formula; space group; theory; result
lead platinum oxide (Pb2PtO6); P42/mnm; DFT-r2SCAN; "conventional cell volume 233.8 Å³; number of atoms in the cell 18"
NbSe2; Pa-3; GFN1-xTB (tight binding); "conventional cell volume 232.1 Å³; number of atoms in the cell 12"
titanium tantalum nitride (Ti3TaN4); I4/mmm; DFT-r2SCAN; "conventional cell volume 156.6 Å³; number of atoms in the cell 16"
A15 Ti3Ir; Pm-3n; DFT-PBE; conventional cell volume (Z = 2) 126.2 Å³
potassium calcium hafnium sulfide (K2CaHfS4); P2/m; optB86b-vdW; "conventional cell volume 192.9 Å³; number of formula units Z 1"
Ba4Ag3Mn2O4Se4; Ibam; DFT-r2SCAN; "conventional cell volume 1399 Å³; number of atoms in the cell 68"
yttrium monobromide; R-3m; r2SCAN+rVV10; conventional cell volume (hexagonal axes, Z = 6) 364.9 Å³
indium aluminum selenide (InAlSe3); R3m; r2SCAN+D3(BJ); "conventional cell volume (hexagonal axes) 380.1 Å³; number of atoms in the cell 15; volume per atom 25.34 Å³"
Sr4SbAsBr2; I-4m2; vdW-DF2; "conventional cell volume 585.2 Å³; number of atoms in the cell 16"
Zr4In2BN; P-3m1; MACE-MPA-0 (machine-learned potential); "conventional cell volume 146.8 Å³; number of atoms in the cell 8; volume per atom 18.35 Å³"
RbLiMgPo2; I-4m2; r2SCAN+rVV10; "conventional cell volume 335.9 Å³; number of formula units Z 2"
LiDyO2; Pnma; r2SCAN0; conventional cell volume (16 atoms) 195.0 Å³